DFT results

formula & space group & theory & remark & result \\
\hline
WTi2Mg & No. 123 & SevenNet-0 (machine-learned potential) & doubtful: it relaxed to a cell whose proportions differ from the given one's by over 8% & unit cell volume 70.48 Å³; number of formula units Z 1 \\
Ba2CaAlGaP4 & Cm & PET-OMat-S+D3(BJ) (machine-learned potential) & - & volume of the conventional unit cell 437.5 Å³; number of formula units Z 2 \\
SnZn8Ge7Te8O48 & No. 149 & r2SCANh & - & cell volume V (72 atoms) 776.9 Å³ \\
Ni2GeNb & No. 59 & PBE & - & cell volume V 108.9 Å³; number of formula units Z 2 \\
SnTiO4 & No. 31 & PBEsol & - & unit-cell volume 135.4 Å³; number of formula units Z 2 \\
Ce7Ti4O6Se12 & Cm & r2SCAN & - & unit-cell volume (Z = 2) 1239 Å³ \\
CsCl-type CdTe & - & PBEsol & - & cell volume V 50.40 Å³; number of atoms in the cell 2 \\
AlNi2Er2 & No. 71 & r2SCAN & - & cell volume (10 atoms) 179.9 Å³ \\
A15 Nb3Ga & Pm-3n & PBE & - & cell volume V (Z = 2) 139.1 Å³ \\
VTi2WO8 & No. 21 & SevenNet-l3i5 (machine-learned potential) & - & volume of the unit cell (24 atoms) 296.2 Å³; volume per atom 12.34 Å³ \\
Cu2ScYGe2 & No. 156 & r2SCAN & - & cell volume 105.4 Å³; number of atoms in the cell 6 \\
Ni2Nb3Ta & No. 42 & r2SCAN & - & volume of the unit cell 373.2 Å³; number of atoms in the cell 24 \\
SnAlZn3Pt3 & No. 38 & PET-OMAD-S (machine-learned potential) & - & unit cell volume (16 atoms) 243.6 Å³ \\
Rh6Mn5Ge & No. 71 & r2SCAN & - & unit-cell volume 334.3 Å³; number of formula units Z 2 \\
WPd2 & Immm & PBEsol & - & volume of the unit cell (Z = 2) 87.58 Å³ \\
ZnCaSrTe3 & No. 63 & PBEsol & - & unit cell volume 731.0 Å³; number of formula units Z 4 \\
Mg3SbH3 & No. 221 & PET-OMat-S (machine-learned potential) & - & volume of the conventional unit cell (7 atoms) 144.7 Å³ \\
AlMnRh2 & No. 123 & MACE-MPA-0 (machine-learned potential) & - & unit cell volume (4 atoms) 55.63 Å³ \\
AgLi2BrCl2 & No. 36 & r2SCAN & - & volume of the unit cell (24 atoms) 563.0 Å³ \\
BaLa8Co4 & I4/m & r2SCAN & - & cell volume 829.4 Å³; number of atoms in the cell 26 \\
UCuSn & P63/mmc & CHGNet 0.3.0 (machine-learned potential) & - & volume of the conventional unit cell 119.6 Å³; number of atoms in the cell 6; volume per atom 19.93 Å³ \\
Sc2NaRbO4 & No. 10 & r2SCAN+rVV10 & - & unit cell volume 107.2 Å³; number of formula units Z 1 \\
L12 IrMn3 & - & MS2 & - & conventional cell volume (Z = 1) 49.48 Å³ \\
Zn18PaLa17Si18 & No. 189 & r2SCAN & - & volume of the unit cell (54 atoms) 1209 Å³ \\
ZB GaAs & - & bond-order (force field) & - & unit-cell volume 181.7 Å³; number of formula units Z 4; volume per atom 22.71 Å³ \\
Pb2SeTe & No. 25 & r2SCAN & - & conventional cell volume 131.1 Å³; number of formula units Z 1; volume per atom 32.79 Å³ \\
Be2Y3LaO8 & No. 4 & r2SCAN & - & unit cell volume 318.9 Å³; number of atoms in the cell 28 \\
WOCl4 & No. 2 & HSE06+D3(BJ) & - & volume of the unit cell (12 atoms) 283.9 Å³ \\
ZrTiPb2O6 & No. 99 & vdW-DF-C09 & - & conventional cell volume (10 atoms) 134.1 Å³ \\
NaB3O5 & No. 14 & r2SCAN+rVV10 & - & conventional cell volume (Z = 12) 1169 Å³ \\
Sn3La5 & No. 193 & r2SCAN & - & cell volume V 556.3 Å³; number of atoms in the cell 16; volume per atom 34.77 Å³ \\
Te4O4Se3S & No. 8 & rev-vdW-DF2 & doubtful: it relaxed to a cell whose proportions differ from the given one's by over 8% & volume of the conventional unit cell 469.9 Å³; number of atoms in the cell 24 \\